DFT results

## O2Si [Cc], Si 2p core level, reference: silicon, in space group 227
r²SCAN results
VBM-referenced binding energy (BE): 100.14 eV
chemical shift of the core level: 1.35 eV
initial-state component of the XPS chemical shift: -1.56 eV
final-state contribution to the core-level shift: 2.91 eV

## Mg2SnZn2 [Cmmm]
r²SCAN results
real part of the dielectric function at 633 nm: -9.2
imaginary dielectric function ε_2(633 nm): 26